At the r²SCAN+rVV10 level, C<sub>8</sub>H<sub>8</sub>ClNO<sub>2</sub> [P2<sub>1</sub>, monoclinic] shows a volume of the conventional unit cell of 390.0 Å³ and a number of formula units Z of 2.
At the GGA-PBE level, CoCuAl<sub>5</sub> [Cm, monoclinic] shows a volume of the conventional unit cell of 200.5 Å³ and a number of formula units Z of 2.
At the MACE-MPA-0 (machine-learned potential) level, LaOH [F-43m] shows a volume of the conventional unit cell (12 atoms) of 178.4 Å³ and a volume per atom of 14.86 Å³.
At the r²SCAN level, ZrCoNiSi<sub>2</sub> [P4/nmm, tetragonal] shows a volume of the conventional unit cell of 134.2 Å³, a number of formula units Z of 2 and a volume per atom of 13.42 Å³.
At the HSE06+D3 level, InOI [Pmmn, orthorhombic] shows a volume of the conventional unit cell of 139.7 Å³ and a number of atoms in the cell of 6.
According to GFN1-xTB (tight binding), Al<sub>4</sub>AsP<sub>3</sub> [Amm2, orthorhombic] has a volume of the conventional unit cell of 342.8 Å³ and a number of formula units Z of 2.
According to rev-vdW-DF2, In<sub>2</sub>Al<sub>3</sub>Sb<sub>5</sub> [Imm2, orthorhombic] has a volume of the conventional unit cell of 650.2 Å³ and a number of formula units Z of 2.
At the GGA-PBE level, TiTaOs<sub>2</sub> [Cmmm, orthorhombic] shows a volume of the conventional unit cell of 496.0 Å³, a number of formula units Z of 8 and a volume per atom of 15.50 Å³.